1. La3Pd4Sn4 in Immm: DFT-r2SCAN unit cell volume (Z = 2) 544.5 Å³